GW (G0W0@r2SCAN) run on ordered In0.75Ga0.25Se (R3m) finished: calculated minimum direct band gap = 1.295 eV
Stillinger-Weber (force field) run on Cd2ZnSeTe2 (Imm2) (remark: without LO-TO splitting) finished: top zone-centre optical mode = 290 1/cm
r2SCAN with spin–orbit coupling run on AgGaOS (P2_1/c) (remark: The undoped crystal's own electrons and holes change the coefficient by 10 μV/K or more up to 10¹⁸ per cm³ at 900 K, and the second set's often at heavier doping and lower temperature too. Those values hang on the gap, and on giving electrons and holes the same relaxation time. r2SCAN usually makes a gap too narrow. HSE06 gives these bands a gap of 1.91 eV) finished: ni at 900 K = 6.7e+16 cm^-3
DFT (PBEsol) run on RhCu3 (Cmmm) finished: N(E) within ~0.2 eV of EF = 0.711 states/eV per atom, Fermi-surface average of vF = 3.875 10⁵ m/s, G_VRH = 69.88 GPa, VRH-averaged elastic modulus E = 187.4 GPa, orientationally averaged unscreened plasma frequency = 5.920 eV, directionally averaged resistivity–mean free path product = 7.211 10⁻¹⁶ Ω m²
r2SCAN meta-GGA run on double perovskite Sr2YbNbO6 finished: density of states effective mass for electrons = 33 m0, Nc at 300 K = 4.8e+21 cm^-3, ΔE to next CB (same spin) = 0.00 eV, hole eff. mass = 17 m0, DOS effective mass m*_DOS (holes) = 13 m0, 300 K effective density of valence-band states NV = 1.1e+21 cm^-3
r2SCAN+rVV10 run on MgIrAs2Se6 (C2/m) finished: magnetization M = 0.00 μB per atom
r2SCAN+SOC run on NaRuF6 (R-3) (remark: doubtful) finished: directional harmonic mean hole mass ⟨1/mh*⟩⁻¹ = 5.478 m0
r2SCAN meta-GGA run on PtBi/3C-SiC(001) interface finished: interface energy E_int = 0.57 J/m2
HSE06 hybrid DFT run on YSeF(10-1) surface (P2_1/m), terminated by Se (out of YSe) over F, from the bulk band edges finished: E_vac − E_CBM = 3.20 eV
DFT (PBEsol) run on WRuNi2 (I4/mmm) finished: lowest zone-centre optic mode frequency (negative when imaginary) = 123.3 1/cm
r2SCAN+rVV10 run on NdDy2In3Se6 (C2/m) finished: energy separation between the two highest valence bands = 1.59 eV
HSE06 hybrid DFT run on Cd4ZnSTe4 (R3m), -1% biaxial strain in the (11-20) plane finished: (11-20) out-of-plane strain = 0.894 %